Simulation summary

Within r2SCAN, monoclinic CuHfHgNaO4 (P2/c, No. 13) is found to have a density of 7.49 g cm⁻³, a decomposition energy ΔE_d (compound minus competing phases) of 57 meV/atom and a cohesive energy of 4.86 eV/atom.
Within r²SCAN + SOC, Co2Ni8Ge (C2/m) is found to have a spin magnetization of 0.80 T.